BaH₄I₂O₁₀·2H₂O (space group #15)
functional: r2SCAN
calculated lowest direct energy gap with spin–orbit effects: 2.94 eV

SrSb₂S₄ (space group #63)
functional: r²SCAN+rVV10
calculated lowest direct energy gap with spin–orbit effects: 0.33 eV

ordered Hf₀.₅Zr₀.₅O₂ (space group #109)
functional: r2SCAN
calculated lowest direct energy gap with spin–orbit effects: 4.90 eV

KTa2Cl11 (space group P-1)
functional: r²SCAN+rVV10
calculated lowest direct energy gap with spin–orbit effects: 2.90 eV

HfMg₆S₈ (space group #225)
functional: r2SCAN
calculated lowest direct energy gap with spin–orbit effects: 2.71 eV

LiPaTa2O8 (space group C2/m)
functional: r2SCAN
calculated lowest direct energy gap with spin–orbit effects: 3.47 eV

lead zirconium oxide (space group #140)
functional: r2SCAN
calculated lowest direct energy gap with spin–orbit effects: 2.39 eV

SnGa₂Te (space group #122)
functional: r²SCAN+rVV10
calculated lowest direct energy gap with spin–orbit effects: 0.21 eV

InBiSr₂Se₅ (space group #36)
functional: r²SCAN+rVV10
calculated lowest direct energy gap with spin–orbit effects: 1.52 eV

Zn₂CsSbBr₈ (space group #148)
functional: r²SCAN+rVV10
calculated lowest direct energy gap with spin–orbit effects: 2.69 eV

PbBiO2I (space group I4mm)
functional: r2SCAN
calculated lowest direct energy gap with spin–orbit effects: 1.73 eV

Zn₂AgTlCl₆ (space group #15)
functional: r²SCAN+rVV10
calculated lowest direct energy gap with spin–orbit effects: 3.65 eV

NaBiCdO4 (space group Imma)
functional: r2SCAN
calculated lowest direct energy gap with spin–orbit effects: 0.92 eV

tantalum tetrachloride (space group #12)
functional: r²SCAN+rVV10
calculated lowest direct energy gap with spin–orbit effects: 1.39 eV

Sn₂In₂RbCl₇ (space group #44)
functional: r²SCAN+rVV10
calculated lowest direct energy gap with spin–orbit effects: 1.83 eV